Computed values

Calculations on Cr2NiRh5 (I4/mmm) with DFT (r2SCAN) yield a maximum ρλ over the transport axes of 6.07 ×10⁻¹⁶ Ω m² and a current spin polarisation P of 37 %.

Calculations on Ti4GaSb (P4/mcc, No. 124) with DFT (r2SCAN) yield a maximum ρλ over the transport axes of 26.1 ×10⁻¹⁶ Ω m².

With DFT (r2SCAN), we obtain for W2RuIr (Pmma) a maximum ρλ over the transport axes of 7.70 ×10⁻¹⁶ Ω m².

With DFT (r2SCAN), we obtain for La2Rh3Sn5 (Ibam, No. 72) a maximum ρλ over the transport axes of 44.8 ×10⁻¹⁶ Ω m².

With DFT (r2SCAN), we obtain for V3SnN (Cmcm, No. 63) a maximum ρλ over the transport axes of 124 ×10⁻¹⁶ Ω m².

Calculations on Sc2Rh5B2P (P4/mbm) with DFT (r2SCAN) yield a maximum ρλ over the transport axes of 61.8 ×10⁻¹⁶ Ω m².

Calculations on Ca2Pt4InGa3 (P-4m2, No. 115) with DFT (r2SCAN) yield a maximum ρλ over the transport axes of 24.5 ×10⁻¹⁶ Ω m².

Calculations on Ni6Cu2Al (P4_2/mnm, No. 136) with DFT (r2SCAN) yield a maximum ρλ over the transport axes of 10.1 ×10⁻¹⁶ Ω m² and a current spin polarisation P of 59 %.